formula & symmetry & method & mean bond length at the Pt site for 4-fold coordination [Å] & mean bond length at the Pd site for 4-fold coordination [Å] \\
\hline
PtPdCa2H8 & #12 & r²SCAN & 1.633 & 1.627 \\